Simulation summary

Formula  Space group  Case  Theory  Remark  Result
V₃Al  P4/mmm  -  r2SCAN meta-GGA  -  Vzz at the Al nucleus -1.23 ×10²¹ V/m²; aluminum electric field gradient (EFG) asymmetry parameter 0.00; modulus of the aluminum nuclear quadrupole coupling e²Qq/h 4.38 MHz; maximum aluminum nuclear quadrupole resonance (NQR) frequency 1.31 MHz
BSe  -  2D sheet, bilayer, 180° twist, Se above a hollow site  MS-B86bl  -  ionisation energy 5.49 eV
Sn₃SSeTe  Cm  -  DFT (PBEsol)  -  mean atomic volume 26.8 Å³ per atom
Zr₆MnFe₅  Immm  -  r2SCAN with spin–orbit coupling  -  spin magnetisation 0.40 T
Ca₂NiIO₆  P2₁/c  -  r2SCAN+U  -  modulus of the nickel nuclear quadrupole coupling e²Qq/h 2.43 MHz; maximum nickel nuclear quadrupole resonance (NQR) frequency 1.27 MHz; Vzz at the I nucleus 0.83 ×10²¹ V/m²; iodine electric field gradient (EFG) asymmetry parameter 0.58; modulus of the iodine nuclear quadrupole coupling e²Qq/h 13.9 MHz; maximum iodine nuclear quadrupole resonance (NQR) frequency 3.93 MHz
Zr₂ON₂  P1  -  r2SCAN meta-GGA  -  pressure coefficient of the band gap dE_g/dP -3.5 meV/GPa; calculated band-gap deformation potential dE_g/d ln V 0.74 eV; calculated direct band gap deformation potential ∂Eg,dir/∂ln V 0.03 eV; bulk modulus B 213 GPa
TiCu₃  Fm-3m  -  HSE06 hybrid DFT  -  mean atomic volume 12.9 Å³ per atom
ZrSiSe  P4/nmm  -  r2SCAN meta-GGA  -  C44 68.24 GPa; highest zone-center phonon frequency of the computed cell 380.7 1/cm; νH 0.174; longitudinal wave velocity of the polycrystalline aggregate 5.224 km s⁻¹; polycrystalline transverse sound velocity 3.283 km s⁻¹; Debye characteristic temperature from elastic data 402.7 K
Sr₃Zn₂Ge₄  C2/m  -  r2SCAN meta-GGA  -  stiffness coefficient c11 87.3 GPa; stiffness coefficient c12 31.8 GPa; stiffness coefficient c13 24.8 GPa; stiffness coefficient c22 117 GPa; stiffness coefficient c23 29.2 GPa; stiffness coefficient c33 108 GPa
Be2Zn3S2Te3  R3m  -  r2SCAN meta-GGA  -  hole eff. mass (directional harmonic avg.) 0.323 mₑ
NbMnAs  Pnma  -  r2SCAN meta-GGA  -  K0 156 GPa
Ga₂TeS₄  I4/m  300 K  r2SCAN+rVV10  -  median free path of the heat carriers 69 nm; thermal-conductivity-weighted median phonon group velocity 2.3 km s⁻¹; thermal-conductivity-weighted median phonon lifetime 26 ps
SrLa₂In₆  P6/mmm  -  r2SCAN meta-GGA  -  mean atomic volume 28.8 Å³ per atom
CrMn₃  P-4m2  -  r2SCAN meta-GGA  -  ρλ along the worst axis 20.9 ×10⁻¹⁶ Ω m²; transport spin polarization 8 %
Cs₂NaMnH₆  P-3m1  -  r2SCAN+rVV10  -  calculated band-gap energy 0.74 eV
CsXeF7  P213  -  r2SCAN meta-GGA  without LO-TO splitting  highest-frequency Γ mode without LO–TO splitting 547 1/cm